Calculated properties

Formula	Symmetry	Functional	Result	observed
SnMgCu$_{2}$Te$_{4}$	I$\bar{4}$	r2SCAN+rVV10	crystal density 5.49 g/cm³; energy relative to competing phases 30 meV/atom; cohesive energy 3.28 eV/atom	-
LiAt	P6$_{3}$mc	r2SCAN+rVV10	crystal density 5.09 g/cm³	-
GaV$_{2}$	I4/mmm	DFT-r2SCAN	crystal density 6.922 g/cm³; ⟨d$_{NN}$⟩ 2.569 Å; unit cell dimension a 3.126 Å; unit-cell parameter c 8.427 Å; average distance from the Ga site to its 14 nearest neighbors 2.808 Å	-
AgCuPr$_{2}$	P4/mmm	DFT-r2SCAN	crystal density 7.51 g/cm³; energy relative to competing phases 34 meV/atom; N(E$_{F}$) 0.81 per eV per atom	-
Be$_{4}$Ac$_{3}$SmO$_{10}$	P1	DFT-r2SCAN	crystal density 7.97 g/cm³; energy relative to competing phases 21 meV/atom	-
AlGa$_{2}$Fe	P4$_{2}$/m	DFT-r2SCAN	crystal density 5.99 g/cm³; energy relative to competing phases -5 meV/atom; cohesive energy 3.63 eV/atom	-
CrCoSc$_{2}$O$_{6}$	R$\bar{3}$	DFT-PBEsol	crystal density 4.965 g/cm³; ⟨d$_{NN}$⟩ 1.936 Å; unit cell dimension a 5.182 Å; unit-cell parameter c 12.81 Å; average distance from the Sc site to its 9 nearest neighbors 2.411 Å	-
PbNd2Si2Se8	C2/c	r2SCAN+rVV10	crystal density 5.66 g/cm³; energy relative to competing phases 8 meV/atom	PbNd2Si2Se8 (trigonal, R-3c): density = 5.69 g/cm³ (calculated from X-ray cell)